Simulation summary

We ran DFT (r2SCAN) on RhSrAs2 [Cmcm] and found that its absorption of a small sphere in water (400 to 700 nm) is 23 μm²/μm³ and its absorption of a small sphere in water (700 to 1350 nm) is 8.6 μm²/μm³.

We ran r²SCAN+D3(BJ) on GeAsSe [Pnna] (uniaxial strain ε = +0.75% along [010]) and found that its lowest optical phonon at the zone centre (negative if imaginary) is 24.50 cm⁻¹.

When BaLaSn2 [Cmcm] is calculated with DFT (r2SCAN), the bulk modulus is 40 GPa.

We ran DFT (r2SCAN) on Ni14VMg [P4/mmm] and found that its resistivity times mean free path along worst axis is 15.9 ×10⁻¹⁶ Ω m² and its spin polarisation of current is 36 %.

When CuAgTi2 [P4mm] (with the lattice vectors of Hf2AgCu) is calculated with DFT-PBEsol, the lowest optical phonon at the zone centre (negative if imaginary) is 109.4 cm⁻¹.

When Mo4CH2 [Pbam] is calculated with DFT-PBEsol, the shear modulus is 177 GPa and the Young's modulus is 442 GPa.

We ran DFT (r2SCAN) on TaTi2YO8 [C2/m] and found that its nearest neighbours (Ti–O) is 1.82 Å, its nearest neighbours (Ta–O) is 1.97 Å and its nearest neighbours (Y–O) is 2.22 Å.

When Rb2PbHfTe4 [P2/m] is calculated with r²SCAN+rVV10, the electrons per atom (filled shells, Te 5s) is 1.8, the band centre from the valence band top (filled shells, Te 5s) is -10.75 eV, the electrons per atom (filled shells, Te 5p) is 4.7 and the band centre from the valence band top (filled shells, Te 5p) is -2.20 eV.

We ran r²SCAN+D3 on Sn2RbBr5 [I4/mcm] and found that its formation energy is -1.16 eV per atom.

We ran r²SCAN+rVV10 on BiAg2Cl5 [C2/c] and found that its electrons per atom (filled shells, Ag 4d) is 9.9, its band centre from the valence band top (filled shells, Ag 4d) is -1.83 eV, its electrons per atom (filled shells, Bi 6s) is 2.0, its band centre from the valence band top (filled shells, Bi 6s) is -9.88 eV, its electrons per atom (filled shells, Bi 6p) is 1.8 and its electrons per atom (filled shells, Cl 3p) is 5.5.

We ran DFT (r2SCAN) on Rh5NiMn6 [Immm] and found that its net magnetic moment is 2.14 μB per atom.

We ran hybrid DFT (HSE06) on negative charge carriers (e⁻) in Bi2ErO4Cl [P4/mmm] and found that its highest power factor over relaxation time (300 K) is 2.3 ×10¹⁰ W/(m K² s), its highest power factor over relaxation time (600 K) is 6.4 ×10¹⁰ W/(m K² s) and its highest power factor over relaxation time (900 K) is 12 ×10¹⁰ W/(m K² s).

When the Al_Ti defect in TiZrCa2Si2O10 [P-1] is calculated with r²SCAN with HSE06 band edges, the zero phonon line (electron capture at charge 0) is 3.70 eV.

We ran DFT (r2SCAN) on Ti2RhCu3 [Fddd] and found that its magnetisation is 0.12 T and its spin polarisation at Fermi level is 21 %.

When a random alloy of NiFeB [I4/mcm] is calculated with DFT (r2SCAN), the mixing energy is 40.0 meV/atom, the interaction parameter is 0.240 eV per shared site, the net spin moment is 0.87 μB/atom, the density is 7.81 g/cm³ and the volume above Vegard's law is 0.6 %.

We ran r²SCAN+rVV10 shifted to the HSE06 gap on C2H10BGa [P212121] and found that its onset of direct absorption at 1 per μm is 6.66 eV, its calculated onset above band gap is 0.04 eV, its onset of direct absorption at 10 per μm is 7.16 eV, its direct absorption at 589 nm is 0.00 per μm and its efficiency of an ideal solar cell 0.5 μm thick by direct absorption is 0.0 %.